Calculated properties

When HfPtSe4 (P2/m, monoclinic) is calculated with PBE+D3(BJ), the conventional cell volume (Z = 1) is 134.4 Å³ and the volume per atom is 22.39 Å³. We ran DFT-r2SCAN on zincblende magnesium telluride and found that its conventional cell volume (Z = 4) is 270.6 Å³. We ran DFT-PBEsol on Co2ZnGe (P4/mmm) and found that its conventional cell volume is 45.66 Å³ and its number of atoms in the cell is 4. When AlB3P4 (Imm2, orthorhombic) is calculated with r2SCAN+D3(BJ), the cell volume V is 291.1 Å³ and the number of formula units Z is 2. We ran DFT-PBEsol on NbCrPt6 (P4/mmm, tetragonal) and found that its unit cell volume (8 atoms) is 119.8 Å³. We ran DFT-PBEsol on Nb3TiC2Ge2 (P3m1, trigonal) and found that its volume of the unit cell (8 atoms) is 110.3 Å³. We ran DFT-PBEsol on hexagonal diamond elemental silicon and found that its conventional cell volume (4 atoms) is 80.22 Å³. When Sn2S3Se (C2/m, monoclinic) is calculated with PET-MAD-S 1.6+D3(BJ) (machine-learned potential), the conventional cell volume (24 atoms) is 569.4 Å³ and the volume per atom is 23.73 Å³. When gallium antimonate (P3121, trigonal) is calculated with DFT-PBE, the unit cell volume (18 atoms) is 293.9 Å³. We ran DFT-r2SCAN on TiP (P63/mmc) and found that its cell volume V is 123.8 Å³ and its number of atoms in the cell is 8. We ran DFT-r2SCAN on BaAg4As2 (P42/mnm, tetragonal) and found that its volume of the unit cell (14 atoms) is 301.6 Å³ and its volume per atom is 21.54 Å³. We ran HSE06+D3 on boron monosulfide (P-3m1, trigonal) and found that its conventional cell volume (Z = 2) is 55.82 Å³ and its volume per atom is 13.95 Å³. We ran r2SCAN+rVV10 on manganese(II) tantalate (C2/m, monoclinic) and found that its volume of the conventional unit cell (18 atoms) is 224.9 Å³ and its volume per atom is 12.49 Å³. When HfTi3N2 (C2/m, monoclinic) is calculated with DFT-r2SCAN, the unit cell volume is 316.6 Å³, the number of formula units Z is 4 and the volume per atom is 13.19 Å³. We ran SevenNet-l3i5 (machine-learned potential) on zirconium(IV) selenide (P42/nmc, tetragonal) and found that its unit cell volume (6 atoms) is 146.5 Å³. When Zn6S4TeSe (R3, rhombohedral) is calculated with SevenNet-0 (machine-learned potential), the volume of the conventional unit cell (hexagonal axes) is 800.9 Å³, the number of atoms in the cell is 36 and the volume per atom is 22.25 Å³.